{"compound": "hexagonal TmNiP", "space_group": "P6₃/mmc", "method": "r²SCAN", "K0 [GPa]": 139}
{"compound": "monoclinic HfAuSi", "space_group": "C2/m", "method": "r²SCAN", "K0 [GPa]": 164}
{"compound": "orthorhombic potassium orthonitrate (K₃NO₄)", "space_group": "Pnma", "method": "r²SCAN", "K0 [GPa]": 42}
{"compound": "tetragonal CoRh₃Al₄", "space_group": "P4/mmm", "method": "r²SCAN", "K0 [GPa]": 206}
{"compound": "perovskite CuSeO3", "space_group": "Pnma", "method": "r²SCAN", "K0 [GPa]": 56}
{"compound": "La2O2(CN2)", "space_group": "P-3m1", "method": "r²SCAN", "K0 [GPa]": 105}
{"compound": "hexagonal rhodium monoboride (RhB)", "space_group": "P6̄m2", "method": "r²SCAN", "K0 [GPa]": 284}
{"compound": "rhombohedral Sc₄HfZr₃N₈", "space_group": "R3̄m", "method": "r²SCAN", "K0 [GPa]": 238}